Calculated properties

1. ScMn3Pb2 [P-3m1]: TM (remark: not the ground state) net magnetic moment μ 1.08 μB/atom
2. monoclinic Na$_{2}$Zn$_{2}$S$_{3}$ [P2$_{1}$/c]: HSE06 hybrid DFT net magnetic moment μ 0.00 μB/atom